Calculated properties

- Zn2LaAuTe4 (P2/m): PBEsol formation energy -0.45 eV/atom
- NiAg3O6 (Cmmm): PBEsol+DMFT largest lasting moment of a d shell in the paramagnet 1.145 μB, largest instantaneous moment of a d shell 1.460 μB
- KC4O3SF9 (P-1): r2SCAN+rVV10 electrons per atom (filled shells, K 3p) 6.0, band centre from the valence band top (filled shells, K 3p) -10.62 eV, electrons per atom (filled shells, C 2p) 1.7, band centre from the valence band top (filled shells, C 2p) -7.60 eV, electrons per atom (filled shells, O 2p) 4.9, band centre from the valence band top (filled shells, O 2p) -2.43 eV
- LaSc3Se6 (P2_1/m): AMSET without the carriers' screening of phonons (r2SCAN's bands fitted to HSE06's, with spin-orbit coupling) mobility of electrons at 600 K by AMSET 11 cm²/(V s), peak power factor with electrons at 600 K by AMSET 3.7 μW/(cm K²), Seebeck coefficient with 10¹⁹ electrons per cm³ at 600 K by AMSET -338 μV/K, peak figure of merit with electrons at 600 K for an assumed lattice 0.19, mobility of electrons at 600 K by AMSET along the second-best axis 8 cm²/(V s), rate at which polar phonons scatter electrons in the pure crystal at 600 K 211.8 per ps
- LiGe (I4_1/amd): r2SCAN reflectance (450 nm) 58 %, reflectance (550 nm) 55 %, reflectance (633 nm) 56 %, reflectance (650 nm) 56 %
- HgCdTeSe (R3m), temperature: 300, bands: hse06, doping: 20: Boltzmann transport at a constant relaxation time (r2SCAN's bands fitted to HSE06's, with spin-orbit coupling) peak power factor with electrons at 300 K for 10 fs 0.5 μW/(cm K²), peak power factor with electrons at 300 K for 10 fs along the best axis 0.5 μW/(cm K²), ratio of the best axis's peak power factor with electrons at 300 K to the worst axis's at that doping 1.2, Seebeck coefficient with 10²⁰ holes per cm³ at 300 K from the bands alone 65 μV/K, conductivity mass with 10²⁰ holes per cm³ at 300 K 0.39 mₑ, complexity factor with 10²⁰ holes per cm³ at 300 K 1.4
- MgZnTeSe (R3m), substitutional N impurity at the Se site, in the growth that favours it most: r2SCAN+rVV10 with HSE06 band edges formation energy with Fermi level in mid gap 0.80 eV
- EuAg2SnSe4 (I222): r2SCAN+rVV10 nearest neighbours (Sn–Se) 2.54 Å, nearest neighbours (Ag–Se) 2.59 Å, nearest neighbours (Eu–Se) 3.25 Å